Calculated properties

Q: What does r2SCAN meta-GGA give for Si3C2 [Imm2]?
A: The cell volume is 236.1 Å³, the number of atoms in the cell is 20 and the volume per atom is 11.80 Å³.

Q: What does HSE06 hybrid DFT give for NaNO2 [Amm2]?
A: The unit cell volume (Z = 2) is 107.0 Å³.

Task: estimate the r2SCAN+U result for Li2AgCrF8 (lithium silver chromium fluoride) [Cmmm].
Answer: cell volume V (24 atoms) 275.0 Å³

Task: estimate the MACE-MPA-0 (machine-learned potential) result for TeO2 [P43212].
Answer: cell volume 193.3 Å³ and number of formula units Z 4

Task: estimate the MACE-MPA-0 (machine-learned potential) result for orthorhombic ZnSiN2 [Pna21].
Answer: unit-cell volume (Z = 4) 170.1 Å³ and volume per atom 10.63 Å³

Task: estimate the r2SCAN meta-GGA result for Sr4AgAu2Bi [R-3m].
Answer: unit cell volume (hexagonal axes) 749.2 Å³ and number of formula units Z 3

Task: estimate the vdW-DF-cx result for wittichenite BiCu3S3 (remark: it relaxed far from the starting structure).
Answer: conventional cell volume (Z = 4) 496.4 Å³ and volume per atom 17.73 Å³

Q: What does BEEF-vdW give for Ag2 Bi1 In4 Sb1 Te4 [C222]?
A: The cell volume (Z = 2) is 895.8 Å³ and the volume per atom is 37.33 Å³.

Task: estimate the SevenNet-l3i5 (machine-learned potential) result for Mg3 Pb3 S2 Se4 [P-3m1].
Answer: conventional cell volume (12 atoms) 293.3 Å³

Task: estimate the r2SCAN meta-GGA result for Mg3Hg2In [Pmma].
Answer: unit cell volume 254.8 Å³ and number of formula units Z 2

Q: What does HISS+SOC give for CaBiSe3 (calcium bismuth selenide) [C2/m]?
A: The volume of the conventional unit cell is 627.9 Å³, the number of atoms in the cell is 20 and the volume per atom is 31.40 Å³.

Task: estimate the GGA-PBEsol result for NaLiO2 (sodium lithium oxide) [P63/mmc].
Answer: volume of the conventional unit cell 81.23 Å³ and number of formula units Z 2

Q: What does CHGNet 0.3.0 (machine-learned potential) give for AuInS2 [P42/m]?
A: The volume of the unit cell (8 atoms) is 242.9 Å³.

Q: What does r2SCAN meta-GGA give for C3 Nb2 Sb2 Ta2 [P-3m1]?
A: The unit-cell volume (9 atoms) is 144.6 Å³ and the volume per atom is 16.07 Å³.

Task: estimate the r2SCAN meta-GGA result for Zn5SeTe4 [Imm2].
Answer: conventional cell volume 546.4 Å³ and number of atoms in the cell 20

Task: estimate the PBE+D3(BJ) result for W3MoSe8 (tungsten molybdenum selenide) [Pmm2].
Answer: unit cell volume 237.3 Å³ and number of formula units Z 1